Calculated properties

According to crystal optics for second-harmonic generation (r²SCAN's bands, shifted to HSE06's gap), Hf3ZrO8 (I-42m) has a shortest phase-matched second-harmonic wavelength of 295 nm, a refractive-index anisotropy at 1064 nm of 0.103 and a Poynting-vector walk-off ρ (optimal PM direction, λ = 1064 nm) of 2.8 degrees.